Within r2SCAN, Ca2Rh5Sn4 (Fmmm) is found to have a DOS(EF) of 0.40 per eV per atom.
Within r2SCAN, BiMo2S2 (P2_1/m) is found to have a DOS(EF) of 0.39 per eV per atom.